r²SCAN gives LaMgIrO6 [P312] a minimum iridium–oxygen bond distance d_min of 1.89 Å, a minimum magnesium–oxygen bond distance d_min of 2.06 Å and a minimum lanthanum–oxygen bond distance d_min of 2.43 Å. r²SCAN gives SrGaGe2 [P-3m1] a minimum gallium–germanium bond distance d_min of 2.52 Å, a dNN(Ge–Ge) of 2.62 Å and a minimum strontium–germanium bond distance d_min of 3.17 Å. r²SCAN predicts that La2Ni9Si [Cmmm] has a minimum nickel–silicon bond distance d_min of 2.38 Å, a dNN(Ni–Ni) of 2.40 Å and a minimum lanthanum–nickel bond distance d_min of 2.84 Å. r²SCAN+U+rVV10 predicts that K3NaFeCl6 [C2/m] has a minimum iron–chlorine bond distance d_min of 2.50 Å, a minimum sodium–chlorine bond distance d_min of 2.74 Å and a minimum potassium–chlorine bond distance d_min of 3.05 Å. r²SCAN gives 14H-SiC [P3m1] a minimum silicon–carbon bond distance d_min of 1.88 Å.